First-principles data

Crystal  Space group  Case  Theory  Remark  Result
monoclinic C8H6CdClN3O3S  P21  -  r2SCAN and r2SCAN+rVV10  -  largest electro-optic tensor element rij 0.82 pm/V; largest EO figure of merit n³r 3.64 pm/V; maximum n³r/ε with ε along the applied field 0.87 pm/V
TiPd6Te  P4/mmm  -  r2SCAN  -  Im ε_inter at ħω = 0.5 eV 71; Im ε_inter at ħω = 0.75 eV 33; Im ε_inter at ħω = 1 eV 26; Im ε_inter at ħω = 1.25 eV 30; Im ε_inter at ħω = 1.5 eV 33; Im ε_inter at ħω = 2 eV 30
tetragonal La2NiPdN  P4/mmm  -  r2SCAN  -  ΔHf -0.88 eV per atom
tetragonal La2CoNi3P4  P-4m2  -  r2SCAN  -  average atomic basin volume of lanthanum from Bader analysis 19.1 Å^3; average atomic basin volume of cobalt from Bader analysis 12.2 Å^3; average atomic basin volume of nickel from Bader analysis 12.0 Å^3; average atomic basin volume of phosphorus from Bader analysis 17.0 Å^3
Zr5Ru4Ni  P4/mmm  -  MACE-MPA-0 (machine-learned potential)  -  G_Hill 56.17 GPa; polycrystalline Young's modulus (Hill) 151.7 GPa; single-crystal elastic constant C11 289.4 GPa; single-crystal elastic constant C12 112.8 GPa; single-crystal elastic constant C13 118.7 GPa; single-crystal elastic constant C33 245.7 GPa
orthorhombic ordered K0.25Rb0.75LiTe  Amm2  -  PBEsol+D4  -  atomic volume 30.1 Å³/atom
orthorhombic Zr2O(PO4)2 (dizirconium oxide phosphate)  Cmce  mobile electrons  r2SCAN + SOC  -  S at carrier concentration 1e+18 cm⁻³ and T = 300 K -703 uV/K; S at carrier concentration 1e+19 cm⁻³ and T = 300 K -504 uV/K; S at carrier concentration 1e+20 cm⁻³ and T = 300 K -306 uV/K; S at carrier concentration 1e+21 cm⁻³ and T = 300 K -112 uV/K
triclinic C20H12AgN3O3  P-1  -  r2SCAN+rVV10  -  E_hull 374 meV atom⁻¹; cohesive energy (E_coh) 5.30 eV per atom; density 1.81 g cm⁻³
monoclinic Cu2HgGeSe2S2(001)  C2  half a layer of Hg termination above Se  r2SCAN  -  surface energy σ 0.42 J/m²
orthorhombic FePt2  Cmcm  -  r2SCAN  -  Re εr at 633 nm wavelength -8.0; dielectric loss factor ε″ at 633 nm wavelength 32
TaNbPtCo3  R3m  -  r2SCAN  doubtful: the cells may be in different spin or electronic states, so their differences needn't come from the stated change  density 13.32 g cm⁻³; avg. NN distance rNN 2.529 angstrom; lattice parameter c 12.26 angstrom; average distance from the Pt site to its 6 nearest neighbors 2.464 angstrom
tetragonal BaMg3La2  P4/mmm  -  PET-OMAD-S (machine-learned potential)  -  softest optical mode frequency at q = 0 (negative if unstable) 53.53 cm⁻¹
NiNb2O6  P42/mnm  -  r2SCAN+U shifted to the HSE06 gap  -  index of refraction at 589 nm for light polarized perpendicular to the c-axis 2.42; n (E ∥ c, λ = 589 nm) 2.51
BaMn2Ge2  I4/mmm  -  HSE06  -  magnetization M 1.56 μ_B/atom
trigonal Cs2CaO2  P-3m1  -  PBEsol  -  softest optical mode frequency at q = 0 (negative if unstable) 43.99 cm⁻¹; average electronic part of the relative permittivity 4.954; directionally averaged lattice thermal conductivity κL at 300 K 1.962 W/(m K); lattice thermal conductivity perpendicular to the c axis at 300 K 2.713 W/(m K); c-axis component of the lattice thermal conductivity tensor at 300 K 0.460 W/(m K); average lattice thermal conductivity of the isotopically pure crystal at 300 K 1.962 W/(m K)
triclinic AgPd(IO3)3  P-1  on the r2SCAN structure  QSGW  -  calculated minimum vertical gap between the valence and conduction bands 4.75 eV